Simulation summary

Formula  System  Functional  Remark  Result
In substituting for Si at the Al(001)/Si(001) interface  at a coverage of 1.69 × 10¹⁴ atoms cm⁻²  hybrid DFT (HSE06)  another sort of site lies lower; the contact is strongly strained; a lone dopant may differ; an idealized interface; the same calculation in r2SCAN failed its lab check  interface segregation energy E_seg with respect to bulk Si -1.19 eV
interstitial O atom at the interface between C54-TiSi₂(111) and the Si(001) substrate  at a coverage of 0.56 × 10¹⁴ atoms cm⁻²  DFT (r2SCAN)  an idealized interface; this method failed its lab check  interface segregation energy E_seg with respect to bulk Si -0.70 eV; dopant energy at the interface minus that in bulk C54-TiSi₂ -2.35 eV; electron Schottky barrier height shift, doped minus undoped 0.00 eV